Simulation summary

* melt-quenched amorphous Hf-Si-Ta-Al-O (cation ratio Hf:Si:Ta:Al = 30:30:24:16): r2SCAN with HSE06's shift (remark: a learned potential made the glass) theoretical optical band gap Eg from the Tauc plot 5.29 eV, index of refraction (n) for 633 nm light 1.844
* TlBiW₂O₈ (space group C2/c): HSE06 hybrid DFT theoretical VBM–CBM gap 3.79 eV
* EuLuSe2 (space group R-3m): r2SCAN meta-GGA average volume per atom 24.8 Å^3/atom
* Y₆InGe₂Te₃ (space group C2/m): r2SCAN+rVV10 EFG Vzz (In) 12.8 ×10²¹ V/m², In quadrupolar asymmetry parameter ηQ 0.61, absolute value of eQV_zz/h at the indium nucleus 239 MHz, highest nuclear quadrupole resonance frequency of indium 38.6 MHz, EFG Vzz (Ge) 1.00 ×10²¹ V/m², Ge quadrupolar asymmetry parameter ηQ 0.88
* tin dioxide (100) on top of ThCu₂P₂ (101̄1): r2SCAN+rVV10 with HSE06 band edges valence band offset Ev(film) − Ev(substrate) -3.09 eV, conduction band offset Ec(film) − Ec(substrate) -0.59 eV
* SrSbO₂Cl (space group Cmcm): strained cells' stresses (r2SCAN+rVV10) longitudinal elastic modulus (AMSET input) 101 GPa
* KSc₂F₇ (space group Cmmm), zinc-for-scandium substitution: r2SCAN with HSE06 band edges (remark: further charges may be stable) unpaired electron number in the q = 0 state 1, unpaired electron number in the q = -1 state 0.00
* SrLuCuS3 (space group Cmcm), S vacancy, site 8f at 0 0.37 0.56: r2SCAN with HSE06 band edges (remark: further charges may be stable) emission FWHM at 300 K for electron capture in charge state +2 0.45 eV
* melt-quenched amorphous arsenic-antimony-phosphorus-selenium (13 at.% As, 22 at.% Sb, 10 at.% P and 55 at.% Se): r2SCAN with HSE06's shift (remark: a learned potential made the glass; this method failed a lab check: Tauc gap, between like materials) theoretical optical band gap Eg from the Tauc plot 1.352 eV
* V₂Si₂O₇ (space group P1̄): r2SCAN+U thermal-conductivity-weighted median phonon mean free path Λ50 at 300 K (Boltzmann transport, r2SCAN with Hubbard U) 25.7 nm, relative weight of four-phonon processes in the scattering of heat-conducting phonons at 300 K (r2SCAN+U Boltzmann transport) 14.1 %
* Bi₃AsS₆(130) surface (space group Cmc2₁), top layer 2 S, then Bi, from the bulk band edges: HSE06 hybrid DFT surface electron affinity χ 3.73 eV
* K₂Zr₃Cl₉ (space group C2/m): r2SCAN+rVV10 onset of opposite-spin states below the top of the valence band 0.22 eV, energy of the other spin channel's band edge above the conduction band minimum 0.46 eV
* Be₂GeSiN₄ (space group I4̄): r2SCAN meta-GGA main Raman peak position 697 cm⁻¹, percent of the area under the Raman spectrum due to the strongest band 66, Raman scattering efficiency of the most intense mode 260 ×10⁻⁹ per cm per sr, sum of the scattering efficiencies of all Raman lines 390 ×10⁻⁹ per cm per sr, average high-frequency dielectric constant ε∞ 4.59
* YGaS₃ (space group Ama2), gallium vacancy: r2SCAN+rVV10 with HSE06 band edges (remark: further charges may be stable) charge-state transition level (−2/−3) referenced to the VBM 2.06 eV, charge-state transition level (−2/−3) under the CBM 0.78 eV
* Sr₂Ca₂Zn₂Bi₃As (space group Cm): r2SCAN meta-GGA average volume per atom 29.7 Å^3/atom
* Cu2CdGeTe4 (space group I-42m): r2SCAN+rVV10 a-axis thermal pressure coefficient at 300 K 1.5 MPa/K, compressive thermal stress along b per unit temperature rise in a fixed cell at 300 K 1.5 MPa/K, ∂Pc/∂T at constant strain at 300 K 1.4 MPa/K